Simulation summary

r²SCAN predicts that tetragonal Pd2TaZn4Zr5 (I4/mmm) (remark: doubtful: the cell and its end members may not have kept one structure) has an excess enthalpy over a mechanical mixture of P4/mmm Zr3PdZn2 and P4/mmm Ta3PdZn2 of 2.732 meV/atom.